DFT results

Formula  Space group  Case  Functional  Result
Ba3CrO6  Cmc21  -  r2SCAN with spin–orbit coupling  magnitude of the valence-band spin splitting 0.00 meV; conduction-electron spin splitting 0.00 meV
monoclinic Ag2Te2Se  C2/m  -1.5% isotropic strain within the (001) plane  HSE06  theoretical bandgap energy 0.00 eV
monoclinic CsLuP2Se7  C2  -  r2SCAN+rVV10 shifted to the HSE06 gap  refractive index (589 nm, nearly ⊥ ab plane) 2.52; nb(589 nm) 2.57; refractive index at 589 nm for light polarized at 4° to a 2.69
InN(0001)A on top of BiPO4(0001)  -  -  r2SCAN+rVV10  work of separation W_sep 1.74 J/m^2; minimum atom–atom distance between film and substrate 2.13 angstrom